Computed values

According to WC, tetragonal Hf-Ta-Mo compound HfTa$_2$Mo (space group P4/mmm) has a unit cell volume of 71.94 Å³ and a number of atoms in the cell of 4.
According to PET-OMAD-S (machine-learned potential), cubic cadmium antimonide (CdSb) (space group Fm$\bar{3}$m) has a unit-cell volume of 207.6 Å³ and a number of atoms in the cell of 8.
At the r²SCAN+rVV10 level, monoclinic ULa2K2Se6 (space group C2/m) shows a conventional cell volume of 741.0 Å³ and a number of formula units Z of 2.
According to GGA-PBEsol, monoclinic Ti$_7$CrCN$_3$ (space group C2) has a conventional cell volume (Z = 2) of 291.2 Å³.
According to PET-MAD-S 1.6 (machine-learned potential), orthorhombic Nb$_3$VO$_8$F$_4$ (space group Pmm2) has a unit-cell volume (16 atoms) of 235.3 Å³ and a volume per atom of 14.71 Å³.
At the r2SCAN meta-GGA level, Hf4NiPt (space group I422) shows a cell volume V (12 atoms) of 225.0 Å³ and a volume per atom of 18.75 Å³.
According to GGA-PBEsol, BaRh2Cd (space group R-3m) has a volume of the conventional unit cell (hexagonal axes) of 297.0 Å³ and a number of formula units Z of 3.
At the r2SCAN meta-GGA level, monoclinic sodium vanadium oxide (NaV$_3$O$_8$) (space group P2$_1$/m) shows a cell volume of 297.6 Å³, a number of formula units Z of 2 and a volume per atom of 12.40 Å³.
According to GGA-PBEsol, orthorhombic rubidium sodium manganese fluoride (RbNaMnF$_5$) (space group Pmmm) has a unit cell volume of 132.9 Å³ and a number of atoms in the cell of 8.
At the WC level, monoclinic Ni-Mo compound NiMo (space group P2/m) shows a volume of the conventional unit cell (8 atoms) of 103.9 Å³.
According to GGA-PBEsol, Fe2NiB (space group Pnma) has a unit-cell volume of 148.7 Å³ and a number of atoms in the cell of 16.
According to GGA-PBEsol, orthorhombic barium thallium aluminum oxide (Ba$_2$TlAlO$_5$) (space group Imma) has a unit cell volume of 569.7 Å³ and a number of formula units Z of 4.